Task: estimate the DFT (PBEsol) result for WS3 (Pm-3m).
Answer: conventional cell volume (4 atoms) 99.83 Å³

Task: estimate the r2SCAN meta-GGA result for ZrSc2As2Se2 (P21/m).
Answer: unit cell volume 327.0 Å³ and number of formula units Z 2